Computed values

We ran MACE-MPA-0 (machine-learned potential) on PtTeSe (space group P3m1) and found that its unit cell volume (3 atoms) is 71.67 Å³.
We ran r2SCAN on SrHfIrAl (space group F-43m) and found that its unit cell volume (16 atoms) is 306.2 Å³.
When SiGe (space group R-3m) is calculated with PBEsol, the conventional cell volume (hexagonal axes, 24 atoms) is 512.2 Å³ and the volume per atom is 21.34 Å³.
We ran WC on Sc2AsPO6 (space group R3m) and found that its unit cell volume (hexagonal axes) is 427.0 Å³ and its number of formula units Z is 3.
We ran optB88-vdW on AuBiS (space group P1) and found that its unit-cell volume is 167.3 Å³ and its number of formula units Z is 2.
We ran r2SCAN on FeGaB (space group Pmma) and found that its unit cell volume (Z = 2) is 65.52 Å³ and its volume per atom is 10.92 Å³.
We ran r2SCAN on Zr5Ga4 (space group P63/mcm) and found that its volume of the conventional unit cell is 350.1 Å³ and its number of formula units Z is 2.
We ran r2SCAN+rVV10 on Rb2CdCl2F2 (space group I4/mmm) and found that its volume of the conventional unit cell is 323.3 Å³ and its number of formula units Z is 2.